Ca4P6O19 (P-1), N on O's site, site 2i at 0.39 0.73 0.72 by r2SCAN with HSE06 band edges → transition level above valence band (+1/0) 0.25 eV, transition level below conduction band (+1/0) 7.19 eV, transition level above valence band (0/-1) 1.91 eV, transition level below conduction band (0/-1) 5.53 eV
Mg3BN3 (P63/mmc) by AFQMC on cohesion (against r2SCAN) → correction by AFQMC to the cohesive energy -0.12 eV per atom
FeCoGaSi (F-43m) by r2SCAN + spin-orbit coupling → orbital moments (spins along c, Co) 0.012 μB
β-Ta2N(11-2-1)/rhombohedral bismuth selenide (0001) by r2SCAN+rVV10 → shortest distance across 2.53 Å, interface dipole -0.89 eV
C28H18N4O4S4 (P-1) by r2SCAN+rVV10 → nearest neighbours (C–H) 1.08 Å, nearest neighbours (C–N) 1.15 Å, nearest neighbours (C–C) 1.34 Å, nearest neighbours (C–O) 1.36 Å, nearest neighbours (C–S) 1.75 Å
BaCaMgF6(10-11) surface (P-31c), outermost layer F, subsurface BaF (out of BaF2) and Mg, from the bulk band edges by DFT (r2SCAN) → surface ionization energy 8.31 eV
Ca2LuTaO6 (P2_1/c) by DFT (r2SCAN) → nearest neighbours (Ta–O) 1.99 Å, nearest neighbours (Lu–O) 2.19 Å, nearest neighbours (Ca–O) 2.32 Å
Cs3RbBr8 (Cm) by DFT (PBEsol) → mean electronic relative permittivity 3.790, long-wavelength refractive index (mean over directions) 1.947
HgTa3O7F3 (Amm2) by r2SCAN, without spin-orbit coupling, over all directions → electron effective mass 0.68 electron masses
chalcopyrite AgAlS2 (I-42d), Sm on Ag's site by r2SCAN with HSE06 band edges → zero phonon line (hole capture at charge +1) 2.20 eV, relaxation energy (hole capture at charge +1) 0.36 eV, mean phonon energy (hole capture at charge +1) 28 meV, classical barrier to nonradiative capture (hole capture at charge +1) 2.33 eV, emission peak if radiative (hole capture at charge +1) 1.84 eV, emission width at 300 K (hole capture at charge +1) 0.34 eV
hP12-WB2 (P63/mmc), Co substituting for W, 1 in 16 by optB86b-vdW (remark: doubtful: it includes the strain energy of another functional's geometry) → substitution energy 1.04 eV
WRu3 (P-6m2) by DFT (r2SCAN) → formation energy 0.08 eV per atom
Sr2PtAgN (P4/mmm) by DFT (r2SCAN) → unscreened plasma energy of free electrons 4.00 eV, least unscreened plasma energy over polarisations 3.23 eV, lowest plasmon 11.67 eV, plasmonic quality −ε1/ε2 at 633 nm 0.15, sunlight absorbed by an opaque piece 50 %
Ti2TaRe3 (P-3m1) by DFT (r2SCAN) → density 15.02 g/cm³, energy above competing phases 10 meV/atom, cohesive energy 7.15 eV/atom, states at Fermi level 0.50 per eV per atom
Ag5BiSe6 (C2/m) by DFT (r2SCAN) → interband ε2 (3 eV) 11, interband ε2 (5 eV) 6.5
Rb2Sn4TeI8 (I4/m) by HSEsol → static dielectric constant 18.0
MnCoNi2 (P4/mmm) by r2SCAN + spin-orbit coupling → orbital moments (spins along c, Co) 0.067 μB, orbital moments (spins along c, Ni) 0.035 μB, orbital moments (spins along a, Co) 0.065 μB, orbital moments (spins along a, Ni) 0.037 μB
YbPdAg4 (F-43m), constrained to the YbPdCu4 lattice by DFT (PBEsol) → lowest optical phonon at the zone centre (negative if imaginary) -48.69 cm⁻¹
OsAl, (110) film, about 11 Å thick, with Ru for the outermost Os by DFT (r2SCAN) → density of states within about 0.2 eV of the Fermi level 0.842 states/eV per atom
Na2AgNpS4 (P2/m) by DFT (r2SCAN) → sizes of spin moments (with spin-orbit coupling, Ag) 0.20 μB, sizes of spin moments (with spin-orbit coupling, Np) 2.66 μB, sizes of spin moments (with spin-orbit coupling, S) 0.17 μB
SrMg4Ag2(110) surface (P4_2/mnm), outermost layer Ag (out of Mg2Ag), subsurface 2 Mg (out of Mg2Ag) and 2 Mg by DFT (r2SCAN) → work function 3.59 eV
ZrOTe (P4/nmm) by optB86b-vdW → density 6.57 g/cm³, energy above competing phases 16 meV/atom
K3Zn(NO3)Cl4 (Pnma) by DFT (r2SCAN) → electron mass (along a) 4.0 m_e, electron mass (along c) 24 m_e, electron mass (along b) 35 m_e
La2Cu2O5 (Ima2) by DFT (r2SCAN) → theoretical band gap 0.00 eV